Calculated properties

[r²SCAN+rVV10] Ag2Al2TeSe3 [C2]: density = 5.13 g/cm³, energy above competing phases = 26 meV/atom, cohesive energy = 3.67 eV/atom
[r²SCAN] amorphous Fe68B32 (remark: a learned potential made the glass): density = 7.109 g/cm³, mean coordination = 11.865, mean bond length = 2.395 Å, formation energy = -0.027 eV/atom
[r²SCAN+rVV10] orthorhombic Mo2C: density = 9.15 g/cm³, energy above competing phases = -21 meV/atom, cohesive energy = 6.72 eV/atom, states at Fermi level = 0.51 per eV per atom [lab value: density 9.18 g/cm³ (orthorhombic, 298 K); Mo2C (β, hexagonal, P63/mmc): cohesive energy 7.18 eV per atom (atomization energy from thermochemical data at 298 K)]
[r²SCAN] Li15IrNb2O15 [C2/m]: density = 3.80 g/cm³, cohesive energy = 4.82 eV/atom
[r²SCAN+U+rVV10] La2BiNiO6 [P-1]: density = 7.62 g/cm³
[r²SCAN] Ba2HoAsO6 [Fm-3m]: density = 7.42 g/cm³, energy above competing phases = 51 meV/atom
[r²SCAN+U] NiAl2O5 [P-1]: density = 4.24 g/cm³, energy above competing phases = 118 meV/atom
[r²SCAN] Ba3MoOSe4 [P-1]: density = 5.02 g/cm³, energy above competing phases = 88 meV/atom, cohesive energy = 4.73 eV/atom
[r²SCAN+rVV10] Bi3AsS6 [P2_1/m]: density = 5.78 g/cm³
[r²SCAN+rVV10] amorphous Hf64Si22Zr14 oxide (remark: a learned potential made the glass): density = 7.300 g/cm³, Young's modulus = 120.161 GPa, mean coordination of the cations = 5.795, mean bond length = 2.033 Å, formation energy = -3.524 eV/atom
[GGA-PBEsol] cubic HfO2 [Fm-3m]: density = 10.90 g/cm³, mean distance to the nearest neighbour = 2.184 Å, lattice constant a = 5.044 Å, mean distance from the Hf site to its 8 nearest neighbours = 2.184 Å [lab value: density 10.3 g/cm³ (fluorite, high-temperature phase), a = 5.11 Å (cubic)]
[r²SCAN+rVV10] BPSe3 [P-3]: density = 4.05 g/cm³, cohesive energy = 3.80 eV/atom